{"formula": "Rb(NH3)2Se", "sg": "C2/c, No. 15", "xc": "r2SCAN+rVV10", "exfoliation energy [meV/Å²]": 12.1, "exfoliation energy [meV/atom]": 17, "layer work function [eV]": 2.00, "layer thickness between outermost nuclei [Å]": 7.89, "layer spacing in the crystal [Å]": 9.54}
{"formula": "Ca(N3)2·2H2O", "sg": "P21/c, No. 14", "xc": "r2SCAN+rVV10", "exfoliation energy [meV/Å²]": 35.3, "exfoliation energy [meV/atom]": 64, "exfoliation energy without relaxing the layer [meV/Å²]": 45.2, "layer ionisation energy [eV]": 5.48}
{"formula": "1T-Nb2CS2", "xc": "vdW-DF3-opt2", "exfoliation energy [meV/Å²]": 26.44}
{"formula": "manganese sulfide MnS2", "sg": "R-3m, No. 166", "xc": "r2SCAN+rVV10", "exfoliation energy [meV/Å²]": 19.2, "exfoliation energy [meV/atom]": 63, "exfoliation energy from a better stacking [meV/Å²]": 19.5, "layer ionisation energy [eV]": 5.99}
{"formula": "lithium thallium copper sulfide LiTl2CuS2", "sg": "Ibam, No. 72", "xc": "r2SCAN+rVV10", "exfoliation energy [meV/Å²]": 26.0, "exfoliation energy [meV/atom]": 65, "layer ionisation energy [eV]": 3.78}
{"formula": "SnGeS3", "sg": "P21/c, No. 14", "xc": "r2SCAN+rVV10", "exfoliation energy [meV/Å²]": 19.5, "exfoliation energy without the dispersion term [meV/Å²]": 4.4}
{"formula": "lithium zinc chloride LiZnCl3", "sg": "Cmc21, No. 36", "xc": "r2SCAN+rVV10", "exfoliation energy [meV/Å²]": 12.6, "exfoliation energy [meV/atom]": 28, "layer ionisation energy [eV]": 8.17, "layer electron affinity [eV]": 2.78, "layer thickness between outermost nuclei [Å]": 7.46}
{"formula": "UNI", "sg": "P4/nmm", "xc": "r2SCAN+rVV10", "exfoliation energy [meV/Å²]": 18.5, "exfoliation energy [meV/atom]": 47, "layer states at Fermi level [per eV per atom]": 0.49, "layer work function [eV]": 4.45}
{"formula": "Ge5As2Te8", "sg": "P-3m1, No. 164", "xc": "r2SCAN+D4", "exfoliation energy [meV/Å²]": 17.9}
{"formula": "niobium telluride NbTe3", "sg": "Cmcm, No. 63", "xc": "r2SCAN+rVV10", "exfoliation energy [meV/Å²]": 29.2}
{"formula": "BiSbS3", "sg": "R3m, No. 160", "xc": "r2SCAN+rVV10", "exfoliation energy [meV/Å²]": 17.6, "depth of a free layer's highest filled level below the vacuum's [eV]": 6.29, "net moment of a free layer [μB per nm²]": 0, "calculated excess of a free layer's least direct gap over its band gap [eV]": 0.34, "calculated excess of a free layer's band gap over the crystal's [eV]": 0.34}
{"formula": "manganese platinum selenide MnPt2Se6", "sg": "C2/m, No. 12", "xc": "r2SCAN+rVV10", "exfoliation energy [meV/Å²]": 21.0}